crystal; theory; energy separation to the next conduction band at the CBM [eV]; minimum energy spacing between the highest and second-highest valence bands near the band edge [eV]; hole effective mass in the lightest direction [m0]; effective hole mass mh* along the direction of largest mass [m0]; splitting between the spin-up and spin-down valence band maxima [eV]; energy separation to the next band at the valence band maximum [eV]
Sr2PbO4-type dicadmium stannate; r²SCAN+rVV10; 3.22; 0.00; 1.65; 46.93; 0.00; 0.01
zincblende magnesium telluride; r2SCAN; 2.91; 0.00; 0.98; 0.98; 0.00; 0.00